Computed values

cubic Ge(110) with a cubic Rb2SnCl6(110) overlayer, fit 2 by r²SCAN+rVV10 → work of separation 0.727 J/m², shortest distance across 2.27 Å, interface dipole 0.231 eV
hexagonal ZnO(10-10) with a trigonal CaO2H2(0001) overlayer by r²SCAN+rVV10 → work of separation 0.876 J/m², shortest distance across 1.52 Å, interface dipole -2.76 eV